First-principles data

## zircon-type O4PSc
r2SCAN results
magnetic moment: 0.00 μB/formula unit

## AlBHfO5 (Cc, monoclinic)
r2SCAN results
magnetic moment: 0.00 μB/formula unit

## lead iron chloride PbFe2Cl6 (P-31m, trigonal)
revTPSS results
remark: another spin order may be lower
magnetic moment: 8.00 μB/formula unit

## intermetallic Mg2Pd2Ga (Immm, orthorhombic)
r2SCAN results
magnetic moment: 0.00 μB/formula unit

## intermetallic TiFeOs2Al2 (P-3m1, trigonal)
r2SCAN results
magnetic moment: 0.00 μB/formula unit

## SbAsO4 (P21/m)
HSE06 results
magnetic moment: 0.00 μB/formula unit

## intermetallic TiMnCo4 (F-43m, cubic)
TPSS results
remark: doubtful
magnetic moment: 8.48 μB/formula unit

## TiMoSi (Pnma)
r2SCAN results
magnetic moment: 0.00 μB/formula unit